Simulation summary

Formula & Symmetry & Theory & Remark & Result \\
\hline
rhombohedral Sb$_{2}$ZnZr & R3m & GGA-PBE & - & unit cell volume (hexagonal axes) 388.2 Å³; number of atoms in the cell 12 \\
Sn3Se4Te2 & P-3m1 & DFT-LDA & - & unit cell volume 235.7 Å³; number of formula units Z 1 \\
hexagonal MgB$_{4}$ (magnesium tetraboride) & P6/mmm & r2SCAN+rVV10 & - & unit cell volume (Z = 1) 42.40 Å³ \\
tetragonal Cu$_{5}$Pd$_{4}$ & I4/mmm & EAM (force field) & - & unit cell volume 239.8 Å³; number of atoms in the cell 18 \\
trigonal ordered Cd$_{0.5}$Hg$_{0.5}$S & P3m1 & PET-OMAD-S (machine-learned potential) & - & unit cell volume 100.1 Å³; number of atoms in the cell 4; volume per atom 25.03 Å³ \\
tetragonal MnRu$_{2}$Sb & P4/mmm & GGA-PBEsol & - & unit cell volume 58.84 Å³; number of formula units Z 1 \\
triclinic Lu$_{4}$O$_{12}$Zr$_{3}$ & P$\bar{1}$ & r²SCAN & - & unit cell volume (19 atoms) 241.9 Å³; volume per atom 12.73 Å³ \\
orthorhombic AcBa$_{2}$I$_{2}$LaO$_{4}$ & Amm2 & r²SCAN & - & unit cell volume 534.8 Å³; number of formula units Z 2; volume per atom 26.74 Å³ \\
trigonal SZr$_{2}$ & P$\bar{3}$m1 & PET-OMAD-S (machine-learned potential) & - & unit cell volume 58.85 Å³; number of formula units Z 1 \\
Ba2Au5Sb2As & P-4m2 & r²SCAN & - & unit cell volume (10 atoms) 261.9 Å³ \\
tetragonal Cs$_{8}$N$_{22}$O$_{2}$ & P4$_{2}$cm & r²SCAN & - & unit cell volume 1382 Å³; number of formula units Z 2 \\
orthorhombic BeHgSe$_{2}$ & Pna2$_{1}$ & r2SCAN+rVV10 & - & unit cell volume (16 atoms) 353.1 Å³ \\
orthorhombic NbSiTa & Fmmm & GGA-PBEsol & - & unit cell volume 381.7 Å³; number of atoms in the cell 24; volume per atom 15.91 Å³ \\
triclinic AsS$_{4}$Sc & P$\bar{1}$ & r2SCAN+D3(BJ)-ATM & - & unit cell volume (Z = 2) 274.7 Å³; volume per atom 22.90 Å³ \\
CaZn2Al2 & I4/mmm & GGA-PBEsol & doubtful: it relaxed to a cell whose proportions differ from the given one's by over 8% & unit cell volume (Z = 2) 186.9 Å³; volume per atom 18.69 Å³ \\
hexagonal Al$_{3}$Ca & P6$_{3}$/mmc & r²SCAN & - & unit cell volume (Z = 6) 487.7 Å³ \\